DFT results

## Al2BP3 in #156, -2.4% biaxial strain in the (0001) plane
GGA-PBEsol results
εzz (z normal to the (0001) plane): 1.106 %

## hexagonal close-packed magnesium metal, +0.5% biaxial strain in the (0001) plane
GGA-PBEsol results
εzz (z normal to the (0001) plane): -0.225 %

## Al2PSb in #156, -1.5% biaxial strain in the (0001) plane
GGA-PBEsol results
εzz (z normal to the (0001) plane): 0.760 %

## silicon carbide (SiC) in #156, +0.75% biaxial strain in the (0001) plane
GGA-PBEsol results
εzz (z normal to the (0001) plane): -0.163 %